Computed values

When a C interstitial defect (C_{i}) in monoclinic Fe5Al (C2/m) is calculated with r2SCAN, the binding energy of a single interstitial C atom is -0.63 eV, the volume change on inserting one C atom is 4.9 Å3 and the Δμ_tot of the cell upon incorporation of a single C atom is -1.69 μ_B.